{"compound": "CuPt5Mg4", "space_group": "P4/mmm", "method": "r²SCAN", "states at the Fermi level per eV per atom of its element (Pt 5d)": 0.20, "states at the Fermi level per eV per atom of its element (Cu 3d)": 0.21}
{"compound": "GaVTaC", "space_group": "P-3m1", "method": "r²SCAN", "states at the Fermi level per eV per atom of its element (Ta 5d)": 0.55, "states at the Fermi level per eV per atom of its element (V 3d)": 1.11, "states at the Fermi level per eV per atom of its element (Ga 4s)": 0.005, "states at the Fermi level per eV per atom of its element (Ga 4p)": 0.14, "states at the Fermi level per eV per atom of its element (C 2p)": 0.062}
{"compound": "Sn2AgMgCa", "space_group": "I-4m2", "method": "r²SCAN", "states at the Fermi level per eV per atom of its element (Ca 3d)": 0.16, "states at the Fermi level per eV per atom of its element (Ag 4d)": 0.047, "states at the Fermi level per eV per atom of its element (Sn 5s)": 0.025, "states at the Fermi level per eV per atom of its element (Sn 5p)": 0.34}
{"compound": "Co3Ag5F12", "space_group": "P-62m", "method": "r²SCAN+U", "states at the Fermi level per eV per atom of its element (Ag 4d)": 0.50, "states at the Fermi level per eV per atom of its element (Co 3d)": 2.42, "states at the Fermi level per eV per atom of its element (F 2p)": 0.17}
{"compound": "In2La", "space_group": "P6/mmm", "method": "r²SCAN", "states at the Fermi level per eV per atom of its element (La 5d)": 0.83, "states at the Fermi level per eV per atom of its element (La 4f)": 0.11, "states at the Fermi level per eV per atom of its element (In 5s)": 0.054, "states at the Fermi level per eV per atom of its element (In 5p)": 0.26}
{"compound": "YZr2", "space_group": "Cmcm", "method": "r²SCAN", "states at the Fermi level per eV per atom of its element (Y 4d)": 1.02, "states at the Fermi level per eV per atom of its element (Zr 4d)": 0.94}
{"compound": "GaEu3Na3Sb4", "space_group": "P63mc", "method": "r²SCAN+rVV10", "states at the Fermi level per eV per atom of its element (Eu 5d)": 0.042, "states at the Fermi level per eV per atom of its element (Eu 4f)": 0.26, "states at the Fermi level per eV per atom of its element (Ga 4s)": 0.014, "states at the Fermi level per eV per atom of its element (Ga 4p)": 0.004, "states at the Fermi level per eV per atom of its element (Sb 5s)": 0.002, "states at the Fermi level per eV per atom of its element (Sb 5p)": 0.042}
{"compound": "GaFeMnCr", "space_group": "F-43m", "method": "r²SCAN", "states at the Fermi level per eV per atom of its element (Cr 3d)": 0.47, "states at the Fermi level per eV per atom of its element (Mn 3d)": 0.26, "states at the Fermi level per eV per atom of its element (Fe 3d)": 1.39, "states at the Fermi level per eV per atom of its element (Ga 4s)": 0.025, "states at the Fermi level per eV per atom of its element (Ga 4p)": 0.15}
{"compound": "V2IrSrO8", "space_group": "P-3m1", "method": "r²SCAN", "states at the Fermi level per eV per atom of its element (Sr 4d)": 0.021, "states at the Fermi level per eV per atom of its element (Ir 5d)": 2.01, "states at the Fermi level per eV per atom of its element (V 3d)": 0.13, "states at the Fermi level per eV per atom of its element (O 2p)": 0.18}
{"compound": "Fe4AlGe", "space_group": "Pmc21", "method": "r²SCAN", "states at the Fermi level per eV per atom of its element (Fe 3d)": 0.47, "states at the Fermi level per eV per atom of its element (Al 3p)": 0.19, "states at the Fermi level per eV per atom of its element (Ge 4s)": 0.033, "states at the Fermi level per eV per atom of its element (Ge 4p)": 0.21}
{"compound": "Sn4Cu4YLa", "space_group": "P4mm", "method": "r²SCAN", "states at the Fermi level per eV per atom of its element (La 5d)": 0.48, "states at the Fermi level per eV per atom of its element (La 4f)": 0.099, "states at the Fermi level per eV per atom of its element (Y 4d)": 0.49, "states at the Fermi level per eV per atom of its element (Cu 3d)": 0.096, "states at the Fermi level per eV per atom of its element (Sn 5s)": 0.046, "states at the Fermi level per eV per atom of its element (Sn 5p)": 0.32}
{"compound": "IrRhV", "space_group": "Cmcm", "method": "r²SCAN", "states at the Fermi level per eV per atom of its element (V 3d)": 1.02, "states at the Fermi level per eV per atom of its element (Rh 4d)": 0.45, "states at the Fermi level per eV per atom of its element (Ir 5d)": 0.47}
{"compound": "InMn4Hf5", "space_group": "P4/mmm", "method": "r²SCAN", "states at the Fermi level per eV per atom of its element (Hf 5d)": 0.54, "states at the Fermi level per eV per atom of its element (Mn 3d)": 0.67, "states at the Fermi level per eV per atom of its element (In 5s)": 0.010, "states at the Fermi level per eV per atom of its element (In 5p)": 0.22}
{"compound": "YCo2GeSi", "space_group": "I4mm", "method": "r²SCAN", "states at the Fermi level per eV per atom of its element (Y 4d)": 0.44, "states at the Fermi level per eV per atom of its element (Co 3d)": 0.62, "states at the Fermi level per eV per atom of its element (Ge 4s)": 0.017, "states at the Fermi level per eV per atom of its element (Ge 4p)": 0.19, "states at the Fermi level per eV per atom of its element (Si 3p)": 0.15}
{"compound": "NiTaZr2", "space_group": "P4/mmm", "method": "r²SCAN", "states at the Fermi level per eV per atom of its element (Zr 4d)": 0.76, "states at the Fermi level per eV per atom of its element (Ta 5d)": 0.58, "states at the Fermi level per eV per atom of its element (Ni 3d)": 0.34}
{"compound": "SnZn3Au4La2", "space_group": "P-4m2", "method": "r²SCAN", "states at the Fermi level per eV per atom of its element (La 5d)": 1.13, "states at the Fermi level per eV per atom of its element (La 4f)": 0.11, "states at the Fermi level per eV per atom of its element (Au 5d)": 0.070, "states at the Fermi level per eV per atom of its element (Zn 3d)": 0.008, "states at the Fermi level per eV per atom of its element (Sn 5s)": 0.025, "states at the Fermi level per eV per atom of its element (Sn 5p)": 0.33}
{"compound": "La3CuAl3Ge2", "space_group": "P-62m", "method": "r²SCAN", "states at the Fermi level per eV per atom of its element (La 5d)": 0.66, "states at the Fermi level per eV per atom of its element (La 4f)": 0.076, "states at the Fermi level per eV per atom of its element (Cu 3d)": 0.19, "states at the Fermi level per eV per atom of its element (Al 3p)": 0.28, "states at the Fermi level per eV per atom of its element (Ge 4s)": 0.017, "states at the Fermi level per eV per atom of its element (Ge 4p)": 0.33}
{"compound": "AlPt5Ti4", "space_group": "P4/mmm", "method": "r²SCAN", "states at the Fermi level per eV per atom of its element (Ti 3d)": 1.16, "states at the Fermi level per eV per atom of its element (Pt 5d)": 0.23, "states at the Fermi level per eV per atom of its element (Al 3p)": 0.29}
{"compound": "Al2Zn2Ag7", "space_group": "Imm2", "method": "r²SCAN", "states at the Fermi level per eV per atom of its element (Ag 4d)": 0.045, "states at the Fermi level per eV per atom of its element (Zn 3d)": 0.005, "states at the Fermi level per eV per atom of its element (Al 3p)": 0.51}
{"compound": "Ti3NiIr2In2Ga", "space_group": "Amm2", "method": "r²SCAN", "states at the Fermi level per eV per atom of its element (Ti 3d)": 0.37, "states at the Fermi level per eV per atom of its element (Ni 3d)": 0.22, "states at the Fermi level per eV per atom of its element (Ir 5d)": 0.082, "states at the Fermi level per eV per atom of its element (In 5s)": 0.007, "states at the Fermi level per eV per atom of its element (In 5p)": 0.11, "states at the Fermi level per eV per atom of its element (Ga 4s)": 0.008}
{"compound": "Sr4MgRh3O12", "space_group": "Im-3m", "method": "r²SCAN", "states at the Fermi level per eV per atom of its element (Sr 4d)": 0.062, "states at the Fermi level per eV per atom of its element (Rh 4d)": 1.10, "states at the Fermi level per eV per atom of its element (O 2p)": 0.20}
{"compound": "Y4PS3", "space_group": "Pm-3m", "method": "r²SCAN", "states at the Fermi level per eV per atom of its element (Y 4d)": 0.63, "states at the Fermi level per eV per atom of its element (P 3p)": 0.10, "states at the Fermi level per eV per atom of its element (S 3p)": 0.068}
{"compound": "RuCoZrSi2", "space_group": "I-4m2", "method": "r²SCAN", "states at the Fermi level per eV per atom of its element (Zr 4d)": 0.66, "states at the Fermi level per eV per atom of its element (Co 3d)": 0.58, "states at the Fermi level per eV per atom of its element (Ru 4d)": 0.42, "states at the Fermi level per eV per atom of its element (Si 3p)": 0.10}
{"compound": "CuPt2Ta", "space_group": "Pmmn", "method": "r²SCAN", "states at the Fermi level per eV per atom of its element (Ta 5d)": 0.64, "states at the Fermi level per eV per atom of its element (Pt 5d)": 0.19, "states at the Fermi level per eV per atom of its element (Cu 3d)": 0.089}
{"compound": "SnAu3Mg2", "space_group": "P4/mmm", "method": "r²SCAN", "states at the Fermi level per eV per atom of its element (Au 5d)": 0.046, "states at the Fermi level per eV per atom of its element (Sn 5s)": 0.070, "states at the Fermi level per eV per atom of its element (Sn 5p)": 0.33}
{"compound": "LaPdPtZn2", "space_group": "Imm2", "method": "r²SCAN", "states at the Fermi level per eV per atom of its element (La 5d)": 0.81, "states at the Fermi level per eV per atom of its element (La 4f)": 0.10, "states at the Fermi level per eV per atom of its element (Pd 4d)": 0.24, "states at the Fermi level per eV per atom of its element (Pt 5d)": 0.20, "states at the Fermi level per eV per atom of its element (Zn 3d)": 0.012}
{"compound": "Ru5Nb2Si", "space_group": "Pbam", "method": "r²SCAN", "states at the Fermi level per eV per atom of its element (Nb 4d)": 0.26, "states at the Fermi level per eV per atom of its element (Ru 4d)": 0.63, "states at the Fermi level per eV per atom of its element (Si 3p)": 0.14}
{"compound": "CaMg3Ga2", "space_group": "Immm", "method": "r²SCAN", "states at the Fermi level per eV per atom of its element (Ca 3d)": 0.31, "states at the Fermi level per eV per atom of its element (Ga 4s)": 0.018, "states at the Fermi level per eV per atom of its element (Ga 4p)": 0.58}
{"compound": "La10C4I15", "space_group": "P-1", "method": "r²SCAN+rVV10", "states at the Fermi level per eV per atom of its element (La 5d)": 0.39, "states at the Fermi level per eV per atom of its element (La 4f)": 0.062, "states at the Fermi level per eV per atom of its element (C 2p)": 0.008, "states at the Fermi level per eV per atom of its element (I 5p)": 0.038}
{"compound": "In5Ni2Ti4", "space_group": "P2/m", "method": "r²SCAN", "states at the Fermi level per eV per atom of its element (Ti 3d)": 0.65, "states at the Fermi level per eV per atom of its element (Ni 3d)": 0.31, "states at the Fermi level per eV per atom of its element (In 5s)": 0.012, "states at the Fermi level per eV per atom of its element (In 5p)": 0.11}
{"compound": "CuSc3Se", "space_group": "Cmcm", "method": "r²SCAN", "states at the Fermi level per eV per atom of its element (Sc 3d)": 0.77, "states at the Fermi level per eV per atom of its element (Cu 3d)": 0.072, "states at the Fermi level per eV per atom of its element (Se 4p)": 0.035}
{"compound": "Sn5GaAu4", "space_group": "Immm", "method": "r²SCAN", "states at the Fermi level per eV per atom of its element (Au 5d)": 0.085, "states at the Fermi level per eV per atom of its element (Ga 4s)": 0.091, "states at the Fermi level per eV per atom of its element (Ga 4p)": 0.43, "states at the Fermi level per eV per atom of its element (Sn 5s)": 0.079, "states at the Fermi level per eV per atom of its element (Sn 5p)": 0.44}